Calculated properties

RbTlWO4 in C2/c; r²SCAN, of the electrons alone, at long wavelengths; refractive index: 1.831; birefringence: 0.098